cubic F₆KRb₂Tl (Fm3̄m) by DFT-r2SCAN -> total spin moment 0.00 μB per formula unit
Li2SnSe3 (Cc) by DFT-r2SCAN -> total spin moment 0.00 μB per formula unit